Simulation summary

formula, symmetry, method, result
Pb4Mg4S7Se, Cm, PET-OMat-S (machine-learned potential), cell volume V 901.7 Å³; number of atoms in the cell 32
GdRu4P12, Im-3, PBE+U, unit cell volume 527.7 Å³; number of atoms in the cell 34
CaTa2O6, No. 136, DFT-PBE, unit-cell volume (Z = 2) 231.7 Å³; volume per atom 12.87 Å³
rocksalt CsCl, -, DFT-PBEsol, unit cell volume (Z = 4) 326.5 Å³